Formula; Space group; Theory; Calculated band gap [eV]
protactinium pentachloride; C2/c, monoclinic; HSE06; 3.79